DFT results

PBEsol+DMFT run on Y2PdSn [Amm2] finished: electronic specific heat coefficient = 5.628 mJ/(mol K²)
DFT (r2SCAN) run on CuMnGeS4 [Imma] finished: C_v(50 K) = 35.0 J/(mol K), C_v(100 K) = 91.0 J/(mol K), C_v(200 K) = 142.8 J/(mol K), C_v(298 K) = 158.9 J/(mol K), C_v(600 K) = 170.1 J/(mol K), C_v(1000 K) = 172.9 J/(mol K)
PBEsol+DMFT run on gamma-Nb4N3, under uniaxial strain of +1.5% in the [110] direction finished: electronic specific heat coefficient = 8.127 mJ/(mol K²)
DFT (r2SCAN) run on CuCdAlS3 [Cm] finished: C_v(50 K) = 39.0 J/(mol K), C_v(100 K) = 76.2 J/(mol K), C_v(200 K) = 117.6 J/(mol K), C_v(298 K) = 133.2 J/(mol K), C_v(600 K) = 145.2 J/(mol K), C_v(1000 K) = 148.2 J/(mol K)
DFT (r2SCAN) run on η-carbide W4Ni2C finished: vib. entropy (50 K) = 15.4 J/(mol K), vib. entropy (100 K) = 61.6 J/(mol K), vib. entropy (200 K) = 142.1 J/(mol K), vib. entropy (298 K) = 200.2 J/(mol K), vib. entropy (600 K) = 312.9 J/(mol K), vib. entropy (1000 K) = 399.7 J/(mol K)
DFT (r2SCAN) run on Ca12Cu6Al [Im-3] finished: energy above the hull (EAH) = 51 meV/atom, cohesive energy = 2.80 eV atom⁻¹, D(E_F) = 0.74 per eV per atom, band-structure Sommerfeld coefficient γ_band = 33.2 mJ/(mol K²), ρ = 2.75 g/cc
DFT (r2SCAN) run on Sc2MgCBi [P4/mmm] finished: energy above the hull (EAH) = 16 meV/atom, cohesive energy = 4.54 eV atom⁻¹, D(E_F) = 0.37 per eV per atom, band-structure Sommerfeld coefficient γ_band = 4.40 mJ/(mol K²), ρ = 5.99 g/cc, spin-orbit-corrected formation energy per atom = -0.587 eV atom⁻¹
PBEsol+DMFT run on Ti2Cr2C3N [R-3m] finished: electronic specific heat coefficient = 13.072 mJ/(mol K²)
DFT-PBEsol run on Mg3Zr [P4/mmm] finished: lowest zone-center optical phonon frequency (negative if imaginary) = 137.0 cm⁻¹, isotropically averaged linear thermal expansion coefficient (TEC) at room temperature = 14.57 10⁻⁶/K, average Grüneisen parameter at room temperature = 1.262, heat capacity at room temperature under constant pressure = 96.44 J/(mol K), S(298.15 K) = 123.28 J/(mol K)
PBEsol+DMFT run on LaNiSnSi [Cmcm], (001) surface, 4.3 Å film finished: electronic specific heat coefficient = 10.832 mJ/(mol K²)
DFT (r2SCAN) run on Y4IrSeS2 [P2/m] finished: energy above the hull (EAH) = 45 meV/atom, cohesive energy = 5.84 eV atom⁻¹, D(E_F) = 0.66 per eV per atom, band-structure Sommerfeld coefficient γ_band = 12.48 mJ/(mol K²), ρ = 6.24 g/cc, spin-orbit-corrected formation energy per atom = -1.835 eV atom⁻¹
DFT (r2SCAN) run on Pd4AgZn3 [Pmmm] finished: energy above the hull (EAH) = 29 meV/atom, cohesive energy = 3.43 eV atom⁻¹, D(E_F) = 0.23 per eV per atom, band-structure Sommerfeld coefficient γ_band = 4.32 mJ/(mol K²), ρ = 10.44 g/cc
DFT (r2SCAN) run on CaCuAu4Zn2 [R-3m] finished: energy above the hull (EAH) = 88 meV/atom, cohesive energy = 3.17 eV atom⁻¹, D(E_F) = 0.31 per eV per atom, band-structure Sommerfeld coefficient γ_band = 5.92 mJ/(mol K²), ρ = 11.73 g/cc, spin-orbit-corrected formation energy per atom = -0.354 eV atom⁻¹
PBEsol+DMFT run on IrCo4 [C2/m] finished: electronic specific heat coefficient = 50.75 mJ/(mol K²)
PBEsol+DMFT at 600 K with a fixed double counting run on Ti3Zn2N [P4_132], double counting: fixed, bands: pbesol, kelvin: 600 finished: minimum of the magnetic-ion character at the VBM and at the CBM (DMFT, 0 if gapless or if the gap is set by a wide band) = 0.00 %, electronic heat capacity coefficient by DMFT = 19.8 mJ/(mol K²)
DFT (r2SCAN) run on ScCu4 [I4/m] finished: energy above the hull (EAH) = 32 meV/atom, cohesive energy = 4.09 eV atom⁻¹, D(E_F) = 0.30 per eV per atom, band-structure Sommerfeld coefficient γ_band = 3.55 mJ/(mol K²), ρ = 7.50 g/cc
r2SCAN+U run on Ce7TcBr12 [R-3] finished: energy above the hull (EAH) = 0.0 meV/atom, D(E_F) = 0.41 per eV per atom, band-structure Sommerfeld coefficient γ_band = 19.2 mJ/(mol K²), ρ = 4.59 g/cc
r2SCAN+rVV10 run on K2AgBi [Cmcm] finished: vib. entropy (50 K) = 46.0 J/(mol K), vib. entropy (100 K) = 98.4 J/(mol K), vib. entropy (200 K) = 162.4 J/(mol K), vib. entropy (298 K) = 201.2 J/(mol K), vib. entropy (600 K) = 270.4 J/(mol K), vib. entropy (1000 K) = 321.2 J/(mol K)
PBEsol+DMFT run on Ti3MoAl2 [P4/mmm] finished: electronic specific heat coefficient = 9.672 mJ/(mol K²)
DFT (r2SCAN) run on Sr6Rh2Ag [P-31m] finished: energy above the hull (EAH) = 54 meV/atom, cohesive energy = 2.89 eV atom⁻¹, D(E_F) = 0.60 per eV per atom, band-structure Sommerfeld coefficient γ_band = 12.60 mJ/(mol K²), ρ = 3.98 g/cc
r2SCAN+U run on Ni2InSbO6 [R3] finished: C_v(50 K) = 21 J/(mol K), C_v(100 K) = 70 J/(mol K), C_v(200 K) = 148 J/(mol K), C_v(298 K) = 190 J/(mol K), C_v(600 K) = 231 J/(mol K), C_v(1000 K) = 243 J/(mol K)
DFT-PBEsol run on CuGaSeS [Cc] finished: isotropically averaged linear thermal expansion coefficient (TEC) at room temperature = 7.558 10⁻⁶/K, average Grüneisen parameter at room temperature = 0.924, heat capacity at room temperature under constant pressure = 92.64 J/(mol K), S(298.15 K) = 131.20 J/(mol K)
DFT (r2SCAN) run on Fe3S [I-4] finished: energy above the hull (EAH) = 191 meV/atom, cohesive energy = 4.32 eV atom⁻¹, D(E_F) = 0.35 per eV per atom, band-structure Sommerfeld coefficient γ_band = 3.24 mJ/(mol K²), ρ = 6.75 g/cc; vs measured: density = 7.05 g/cm³ (298 K)
PET-MAD, harmonic, on a structure that the potential relaxed and DFT didn't run on AlSnTaO6 [P321] finished: upper-to-lower edge frequency ratio of the lowest phonon band gap (machine-learning potential, 1 if no gap) = 1.01, ZPE (MLIP) = 76.8 meV/atom, vibrational entropy at 298 K from a machine-learning potential = 141.3 J/(mol K)